crystal & symmetry & system & functional & remark & result \\
\hline
Cu2SnSeS2 & Cmc21 & electrons & r2SCAN with spin–orbit coupling & The undoped crystal's own electrons and holes change the coefficient by 10 μV/K or more up to 10¹⁸ per cm³ at 300 K, up to 10¹⁹ at 600 K and up to 10²⁰ at 900 K, and the second set's often at heavier doping and lower temperature too. Those values hang on the gap, and on giving electrons and holes the same relaxation time. r2SCAN usually makes a gap too narrow. HSE06 gives these bands a gap of 0.60 eV & 900 K Seebeck coefficient when doped to 1e+18 carriers per cubic centimeter -64 μV K⁻¹; 900 K Seebeck coefficient when doped to 1e+19 carriers per cubic centimeter -79 μV K⁻¹; 900 K Seebeck coefficient when doped to 1e+20 carriers per cubic centimeter -150 μV K⁻¹; 900 K Seebeck coefficient when doped to 1e+21 carriers per cubic centimeter -107 μV K⁻¹ \\
BCl2CsO3Zn2 & R32 & electrons in the conduction band & r2SCAN with spin–orbit coupling & - & 900 K Seebeck coefficient when doped to 1e+18 carriers per cubic centimeter -545 μV K⁻¹; 900 K Seebeck coefficient when doped to 1e+19 carriers per cubic centimeter -348 μV K⁻¹; 900 K Seebeck coefficient when doped to 1e+20 carriers per cubic centimeter -163 μV K⁻¹ \\
TiCoAs & Pnma, orthorhombic & mobile electrons & HSE06 with spin–orbit coupling & - & 900 K Seebeck coefficient when doped to 1e+18 carriers per cubic centimeter -14 μV K⁻¹; 900 K Seebeck coefficient when doped to 1e+19 carriers per cubic centimeter -14 μV K⁻¹; 900 K Seebeck coefficient when doped to 1e+20 carriers per cubic centimeter -19 μV K⁻¹; 900 K Seebeck coefficient when doped to 1e+21 carriers per cubic centimeter -45 μV K⁻¹ \\
Ba2Hf3O8 & C2/m & holes & HSE06 with spin–orbit coupling & - & 900 K Seebeck coefficient when doped to 1e+18 carriers per cubic centimeter 846 μV K⁻¹; 900 K Seebeck coefficient when doped to 1e+19 carriers per cubic centimeter 648 μV K⁻¹; 900 K Seebeck coefficient when doped to 1e+20 carriers per cubic centimeter 449 μV K⁻¹; 900 K Seebeck coefficient when doped to 1e+21 carriers per cubic centimeter 250 μV K⁻¹ \\
ordered Ga$_{0.25}$Al$_{0.75}$As & P$\bar{4}$3m, cubic & mobile electrons & HSE06 with spin–orbit coupling & - & 900 K Seebeck coefficient when doped to 1e+18 carriers per cubic centimeter -560 μV K⁻¹; 900 K Seebeck coefficient when doped to 1e+19 carriers per cubic centimeter -371 μV K⁻¹; 900 K Seebeck coefficient when doped to 1e+20 carriers per cubic centimeter -218 μV K⁻¹; 900 K Seebeck coefficient when doped to 1e+21 carriers per cubic centimeter -96 μV K⁻¹ \\
Ca(HSeO$_3$)$_2$·H$_2$O & P$\bar{1}$, triclinic & mobile holes (h⁺) & HSE06 with spin–orbit coupling & The holes are so heavy that they may hop rather than move in bands, which the calculation assumes & 900 K Seebeck coefficient when doped to 1e+18 carriers per cubic centimeter 785 μV K⁻¹; 900 K Seebeck coefficient when doped to 1e+19 carriers per cubic centimeter 587 μV K⁻¹; 900 K Seebeck coefficient when doped to 1e+20 carriers per cubic centimeter 388 μV K⁻¹; 900 K Seebeck coefficient when doped to 1e+21 carriers per cubic centimeter 186 μV K⁻¹ \\
Mg$_6$ZrS$_8$ & Fm$\bar{3}$m, cubic & mobile electrons & HSE06 with spin–orbit coupling & - & 900 K Seebeck coefficient when doped to 1e+18 carriers per cubic centimeter -766 μV K⁻¹; 900 K Seebeck coefficient when doped to 1e+19 carriers per cubic centimeter -568 μV K⁻¹; 900 K Seebeck coefficient when doped to 1e+20 carriers per cubic centimeter -370 μV K⁻¹; 900 K Seebeck coefficient when doped to 1e+21 carriers per cubic centimeter -174 μV K⁻¹ \\
TaS3 & P21/m & holes & HSE06 with spin–orbit coupling & - & 900 K Seebeck coefficient when doped to 1e+18 carriers per cubic centimeter -54 μV K⁻¹; 900 K Seebeck coefficient when doped to 1e+19 carriers per cubic centimeter 101 μV K⁻¹; 900 K Seebeck coefficient when doped to 1e+20 carriers per cubic centimeter 315 μV K⁻¹; 900 K Seebeck coefficient when doped to 1e+21 carriers per cubic centimeter 134 μV K⁻¹ \\
Rb$_2$ZnI$_4$ (rubidium tetraiodozincate) & P2$_1$/m, monoclinic & mobile holes (h⁺) & r2SCAN with spin–orbit coupling & - & 900 K Seebeck coefficient when doped to 1e+18 carriers per cubic centimeter 700 μV K⁻¹; 900 K Seebeck coefficient when doped to 1e+19 carriers per cubic centimeter 502 μV K⁻¹; 900 K Seebeck coefficient when doped to 1e+20 carriers per cubic centimeter 306 μV K⁻¹; 900 K Seebeck coefficient when doped to 1e+21 carriers per cubic centimeter 124 μV K⁻¹ \\
PtSe$_2$ (platinum diselenide) & R$\bar{3}$m, rhombohedral & mobile electrons & r2SCAN with spin–orbit coupling & The undoped crystal's own electrons and holes change the coefficient by 10 μV/K or more up to 10¹⁹ per cm³ at 600 K and up to 10²⁰ at 900 K, and the second set's often at heavier doping and lower temperature too. Those values hang on the gap, and on giving electrons and holes the same relaxation time. r2SCAN usually makes a gap too narrow. HSE06 gives these bands a gap of 0.76 eV & 900 K Seebeck coefficient when doped to 1e+18 carriers per cubic centimeter -200 μV K⁻¹; 900 K Seebeck coefficient when doped to 1e+19 carriers per cubic centimeter -263 μV K⁻¹; 900 K Seebeck coefficient when doped to 1e+20 carriers per cubic centimeter -318 μV K⁻¹; 900 K Seebeck coefficient when doped to 1e+21 carriers per cubic centimeter -152 μV K⁻¹ \\
Bi$_3$O$_4$F & P2/c, monoclinic & mobile holes (h⁺) & HSE06 with spin–orbit coupling & - & 900 K Seebeck coefficient when doped to 1e+18 carriers per cubic centimeter 714 μV K⁻¹; 900 K Seebeck coefficient when doped to 1e+19 carriers per cubic centimeter 516 μV K⁻¹; 900 K Seebeck coefficient when doped to 1e+20 carriers per cubic centimeter 318 μV K⁻¹; 900 K Seebeck coefficient when doped to 1e+21 carriers per cubic centimeter 124 μV K⁻¹ \\
BaSrLaBiO6 & P-1 & electrons & r2SCAN with spin–orbit coupling & - & 900 K Seebeck coefficient when doped to 1e+18 carriers per cubic centimeter -658 μV K⁻¹; 900 K Seebeck coefficient when doped to 1e+19 carriers per cubic centimeter -460 μV K⁻¹; 900 K Seebeck coefficient when doped to 1e+20 carriers per cubic centimeter -270 μV K⁻¹; 900 K Seebeck coefficient when doped to 1e+21 carriers per cubic centimeter -110 μV K⁻¹ \\